First-principles data

crystal & space group & theory & result \\
\hline
Bi3AsS6 & P21/m & r²SCAN+rVV10 & electron mass (along b) 0.14 m_e; electron mass (at 9° from the normal to the ab plane) 1.0 m_e; electron mass (at 9° from a) 1.2 m_e \\
PrSc(BO3)2 & R-3 & r2SCAN & electron mass (in the ab plane) 1.7 m_e; electron mass (along c) 1.4 m_e \\
K3Lu(PO4)2 (potassium lutetium double phosphate) & P21/m & r2SCAN & electron mass (at 24° from a) 0.50 m_e; electron mass (along b) 0.52 m_e; electron mass (at 14° from [101]) 0.53 m_e \\
CaInAlF6 & P312 & r2SCAN & electron mass (in the ab plane) 0.91 m_e; electron mass (along c) 1.2 m_e \\
K2SrFeO4 & I-4 & r²SCAN+U & electron mass (in the ab plane) 26 m_e; electron mass (along c) 29 m_e \\
Sr2CaNpN4 & Fmm2 & r2SCAN & electron mass (along a) 2.6 m_e; electron mass (along c) 2.9 m_e \\
Ca9Fe2N8 & C2/m & r2SCAN & electron mass (at 10° from [10−1]) 2.7 m_e; electron mass (at 28° from the normal to the ab plane) 5.0 m_e; electron mass (along b) 11 m_e \\
Na6Mo10O33 & P-1 & r2SCAN & electron mass (along a) 1.2 m_e; electron mass (at 4° from the normal to the ac plane) 26 m_e \\
LiPm2IrO6 & P21/c & r2SCAN & electron mass (at 13° from the normal to the ab plane) 2.6 m_e; electron mass (at 13° from a) 6.6 m_e; electron mass (along b) 15 m_e \\
PbInMoF6 & P-31c & r²SCAN+U & electron mass (in the ab plane) 1.1 m_e; electron mass (along c) 1.2 m_e \\
BiCrCl6 & C2 & r²SCAN+U+rVV10 & electron mass (at 10° from the normal to the ab plane) 6.5 m_e; electron mass (along b) 6.8 m_e; electron mass (at 10° from a) 43 m_e \\
NiPtHfO6 & P42nm & r²SCAN+U & electron mass (in the ab plane) 3.8 m_e \\
CaTi2TeO8 & C2/m & r2SCAN & electron mass (along b) 0.95 m_e; electron mass (along a) 1.0 m_e; electron mass (normal to the ab plane) 8.0 m_e \\
Rb4NaCu3F12 & I4/mmm & r2SCAN & electron mass (in the ab plane) 0.54 m_e \\
ZrICl2 & Cmcm & r²SCAN+rVV10 & electron mass (along b) 0.87 m_e; electron mass (along c) 2.6 m_e; electron mass (along a) 2.7 m_e \\
Rb3Mg2Cl7 & I4/mmm & r²SCAN+rVV10 & electron mass (in the ab plane) 0.40 m_e; electron mass (along c) 0.54 m_e \\